Simulation summary

HSE run on Ba2Fe2As4O11 (I4/mcm, #140) finished: electronic dielectric constant = 3.65, index of refraction = 1.91, linear birefringence = 0.070, below-bandgap Fresnel reflectance = 0.098, electronic polarizability volume = 34.3 Å³ per formula unit
r²SCAN run on Y5Cu4Zn (P4/mmm, #123) finished: G = 36.6 GPa, modulus of elasticity in tension = 94.0 GPa, negative ratio of transverse to axial strain = 0.28, crystallographic density Dx = 6.01 g/cc, bulk modulus −V(∂P/∂V) = 72.9 GPa, universal anisotropic index = 0.03